DFT-LDA run on AlIn2P2As (Cm, #8) finished: enthalpy of formation = -0.3 eV/atom
r²SCAN run on Zn3Au2Y3 (Cmcm, #63) finished: DOS(EF) (with SOC) = 0.69 per eV per atom
r²SCAN run on AgCaSe2 (P4/mmm, #123) finished: shortest Ag–Se distance = 2.86 Å, shortest Ca–Se distance = 2.86 Å
r²SCAN+SOC run on FeGeSe (P21/c, #14), electron transport (remark: The undoped crystal's own electrons and holes change the coefficient by 10 μV/K or more up to 10¹⁹ per cm³ at 600 K and up to 10²⁰ at 900 K, and the second set's often at heavier doping and lower temperature too. Those values hang on the gap, and on giving electrons and holes the same relaxation time. r2SCAN usually makes a gap too narrow) finished: highest power factor normalised by the relaxation time at 300 K = 12 ×10¹⁰ W/(m K² s), highest power factor normalised by the relaxation time at 600 K = 24 ×10¹⁰ W/(m K² s), highest power factor normalised by the relaxation time at 900 K = 30 ×10¹⁰ W/(m K² s)
r²SCAN shifted to the HSE06 gap run on CaSrF4 (R-3m, #166) finished: long-wavelength refractive index = 1.46, ε_inf = 2.14, RI at 589 nm = 1.47, Δn(λ → ∞) = 0.001, Δn(589 nm) = 0.001, Abbe value = 110
r²SCAN run on Ta2CP(10-12) slab (P63/mmc, #194) finished: electron work function = 4.0 eV
r²SCAN+rVV10 run on P6222 NbSi2(0001) on Fm-3m Rb2SnCl6(111) finished: minimum interfacial distance = 2.30 Å, interface dipole barrier = -0.224 eV
HSEsol run on ZrSn2S2Se4 (P3m1) finished: computed minimum direct band gap = 1.566 eV
r²SCAN+SOC run on InGa2N2As (P3m1) finished: density of states within about 0.2 eV of the Fermi energy = 0.078 states/eV per atom
r²SCAN run on Ir8Ni (I4/mmm, #139) finished: R(450 nm) = 73 %, R(550 nm) = 76 %, R(633 nm) = 76 %, R(650 nm) = 76 %
r²SCAN run on Y3TaPt12 (P4/mmm) finished: B0 = 204 GPa
r²SCAN+SOC run on ZnSr2AsP (Cmc21, #36) finished: intrinsic σ/τ at 600 K = 6.1e-05 ×10¹⁸ per Ω m s, intrinsic σ/τ at 900 K = 0.0047 ×10¹⁸ per Ω m s
r²SCAN+rVV10 run on a-Ta2O5-Y2O3-HfO2 (27.9 mol% Y2O3 and 19.8 mol% HfO2, balance Ta2O5) (remark: a learned potential made the glass) finished: harmonic heat capacity at 500 K = 0.373 J/(g K), harmonic heat capacity at 600 K = 0.386 J/(g K)
r²SCAN+rVV10 run on P-3m1 BaMg2P2(0001) on F-43m SiGe(110) finished: work of separation = 1.10 J/m2, minimum interfacial distance = 2.27 Å, interface dipole barrier = -1.70 eV
r²SCAN run on V3B2 (P4/mbm), +1.6% biaxial strain in the (001) plane, other dimensions held finished: density of states within about 0.2 eV of the Fermi energy = 0.379 states/eV per atom, E_strain = 10.26 meV atom⁻¹, avg. in-plane stress (+ = tension) = 10.16 GPa
r²SCAN run on Ga3IrLa8 (P63mc, #186) finished: mean Bader atomic volume of lanthanum = 27.3 Å3, mean Bader atomic volume of iridium = 34.6 Å3, mean Bader atomic volume of gallium = 36.4 Å3
HSE06+SOC run on Al0.375Ga0.625P/Al0.0625Ga0.9375P on GaP(001) finished: CBO (Al0.0625Ga0.9375P relative to Al0.375Ga0.625P) = 0.189 eV, VBO (Al0.375Ga0.625P relative to Al0.0625Ga0.9375P) = -0.179 eV, computed bandgap of Al0.375Ga0.625P = 2.215 eV, computed bandgap of Al0.0625Ga0.9375P = 2.225 eV
r²SCAN+rVV10 run on La4GeSeS2 (P2/m, #10) finished: B0 = 75 GPa
r²SCAN+rVV10 run on C46H26Cl6 (P-1, #2) finished: average volume per atom = 11 Å³ per atom
GW (G₀W₀@r²SCAN) run on Ca6ZrSe8 (Fm-3m) finished: computed electronic band gap = 3.2 eV
r²SCAN+U run on Ni2ScNbO6 (P-1) finished: enthalpy of formation = -2.5 eV/atom
DFT-LDA run on Rb2HOBr(010) slab (P21/m, #11), 6.6 Å thick layer finished: surface EA = 1.9 eV
r²SCAN+SOC run on Mg2Si2AsP3 (C2, #5) finished: S (undoped, highest-σ direction, 900 K) = -379 μV/K, thermopower S at 900 K (undoped, direction of second-highest electrical conductivity) = -457 μV/K, intrinsic Seebeck coefficient along the least conductive principal axis at 900 K = -469 μV/K
WC run on L12-ordered CuAu3 finished: density of states within about 0.4 eV of the Fermi energy = 0.243 states/eV per atom
r²SCAN+rVV10 run on HgAsF7 (P21/c, #14) finished: hole eff. mass (9° from c) = 5.9 m₀, hole eff. mass (b direction) = 13 m₀, effective mass of holes at 9° to the bc-plane normal = 23 m₀
r²SCAN run on ZnAg4Mg2Ca (R-3m, #166) finished: magnitude of the Mg quadrupole coupling constant = 5.21 MHz, highest-frequency Mg NQR line = 1.56 MHz, principal EFG component Vzz at the Zn site = 0.15 ×10²¹ V/m², EFG asymmetry parameter η at the Zn site = 0.00, magnitude of the Zn quadrupole coupling constant = 0.453 MHz, highest-frequency Zn NQR line = 0.136 MHz
PBE0 run on ScMoO4 (Pbcn) finished: net magnetic moment μ = 0.0 Bohr magnetons per atom
r²SCAN run on Rh2ScCa (P4/mmm, #123) finished: ε″ (interband, 3 eV) = 6.2, ε″ (interband, 5 eV) = 11
r²SCAN+U run on NiCu2F6 (C2/c, #15) finished: mh* (∥ c) = 1.7 m₀
OFR2 run on CrAs (Pnma, #62) finished: cell length a = 5.521 Å, lattice parameter b = 3.634 Å, c-axis length = 6.138 Å; vs expt.: a = 3.49 Å (oP8, on the paper's own axes)
HSE06+SOC run on KSb2 (C2/m, #12) finished: ni(600 K) = 1.2e+17 cm⁻³, ni(900 K) = 1.9e+18 cm⁻³
r²SCAN run on GdB12 (Fm-3m), (111) surface, ending in 6 B over 3 B finished: electron work function = 6.2 eV